formula & symmetry & method & result \\
\hline
rhombohedral ZrTeH2 & #160 & AM05 & cell volume (hexagonal axes, Z = 3) 164.1 Å³ \\
BaZrO3 & R-3 & r²SCAN & conventional cell volume (hexagonal axes, Z = 6) 491.7 Å³; volume per atom 16.39 Å³ \\
tetragonal Hf2Ge2SbTe & #99 & r²SCAN & cell volume 126.1 Å³; number of atoms in the cell 6 \\
cubic lutetium oxide & - & MS2 & cell volume (Z = 16) 1110 Å³ \\
rhombohedral ordered In0.8Al0.2N & #160 & GGA-PBE & unit cell volume (hexagonal axes) 449.1 Å³; number of atoms in the cell 30; volume per atom 14.97 Å³ \\
triclinic Rb2Se3O7 & #2 & r²SCAN & unit-cell volume 463.0 Å³; number of atoms in the cell 24 \\
Cs3Al2H5 & Cmmm & HSE06 & cell volume 531.4 Å³; number of formula units Z 2 \\
tetragonal Ir5MoNb4 & #123 & r²SCAN & conventional cell volume (Z = 1) 156.1 Å³ \\